First-principles data

When CuSc₂Se₄ (Fd3̄m) is calculated with r²SCAN+rVV10, the unit cell volume (56 atoms) is 1273 Å³ and the volume per atom is 22.73 Å³.

When K₂LaTh₅O₁₁N (P2₁/m) is calculated with DFT-HSE06, the unit cell volume (40 atoms) is 653.2 Å³.

We ran DFT-PBEsol on La₂CuAgGe₂ (P6̄m2) and found that its unit cell volume is 133.7 Å³ and its number of atoms in the cell is 6.

We ran SevenNet-l3i5 (machine-learned potential) on Zr₄RuPt₃Si₄ (Pm) and found that its unit cell volume (Z = 1) is 198.9 Å³ and its volume per atom is 16.57 Å³.